{"formula": "ZnZr", "sg": "Pm3̄m, cubic", "xc": "r²SCAN", "temperature coefficient of resistivity at 300 K [% per K]": 0.35, "resistivity ρ at T = 77 K [micro-ohm cm]": 5.1, "300 K resistivity of a 8 nm line along the most conductive of the three axes [micro-ohm cm]": 93, "current-weighted MFP at 300 K [nm]": 20, "Drude scattering time τ at 300 K [fs]": 49, "carrier thermal conductivity at 300 K according to the Wiedemann–Franz law [W m-1 K-1]": 26}
{"formula": "Rh₃Cr₂", "sg": "I4/mmm, tetragonal", "xc": "PBEsol+DMFT at 600 K with a fixed double counting", "magnetic-ion character at the poorer band edge in DMFT, set to 0 if gapless or if a wide band determines the gap [%]": 0.00}
{"formula": "Sn₇TiO₁₆", "sg": "Immm, orthorhombic", "case": "neutral oxygen vacancy, Wyckoff position 4e at (0.3, 0, 0), O-rich limit", "xc": "r²SCAN", "formation energy of the unrelaxed defect [eV]": 5.01, "ΔM_tot [μ_B]": 0.0}
{"formula": "Pd2CdIn5", "sg": "Amm2", "xc": "PET-OMat-S (machine-learned potential)", "θ_D from elastic constants [K]": 155.7}
{"formula": "ZrFeAl3", "sg": "Pnma", "xc": "r²SCAN", "N(E_F) [per eV per atom]": 0.40}
{"formula": "glassy (SiO₂)₀.₇₆(MgO)₀.₂₄", "xc": "r²SCAN+rVV10", "remark": "a learned potential made the glass; this method failed its lab check; its conductivities tend to be low", "k_AF (T = 100 K) [W m-1 K-1]": 0.460, "k_AF (T = 150 K) [W m-1 K-1]": 0.649, "k_AF (T = 200 K) [W m-1 K-1]": 0.780, "k_AF (T = 250 K) [W m-1 K-1]": 0.873, "k_AF (T = 400 K) [W m-1 K-1]": 1.03, "k_AF (T = 500 K) [W m-1 K-1]": 1.09}
{"formula": "Na₃C₆S", "sg": "Pmmn, orthorhombic", "xc": "r²SCAN", "ΔE_f [eV per atom]": -0.36}
{"formula": "Zr2TaFe6", "sg": "P-3m1", "case": "double counting: fixed, bands: r2scan, kelvin: 600", "xc": "r²SCAN+DMFT at 600 K with a fixed double counting, paramagnetic", "DMFT gap in the paramagnetic phase [eV]": 0.0, "largest long-lived local moment of the paramagnet along a single axis from dynamical mean-field theory [μ_B]": 0.80, "largest unscreened (instantaneous) local moment along one axis within DMFT [μ_B]": 1.98}
{"formula": "GaScBa₂O₅", "sg": "Imma, orthorhombic", "case": "for T = 600 K", "xc": "r²SCAN", "phonon frequency at 50% of cumulative κ_lat (grain size 100 nm) [1/cm]": 68, "phonon frequency at 90% of cumulative κ_lat (grain size 100 nm) [1/cm]": 395}
{"formula": "MgMn2(PO4)2", "sg": "C2/c", "xc": "r²SCAN+U", "ΔE_f [eV per atom]": -2.57}
{"formula": "NiFeTi₂", "sg": "P4/mmm, tetragonal", "xc": "r²SCAN", "N(E_F) [per eV per atom]": 0.92}
{"formula": "Fe7Ni", "sg": "Pmmm", "case": "+2% biaxial strain in the (100) plane", "xc": "PBEsol", "cell parameter a [angstrom]": 2.740, "lattice parameter b [angstrom]": 4.032, "lattice parameter c [angstrom]": 8.079, "mass per unit volume [g/cm^3]": 8.365, "average nearest-neighbor distance [angstrom]": 2.432, "shortest Ni–X distance (X in the first shell) [angstrom]": 2.437}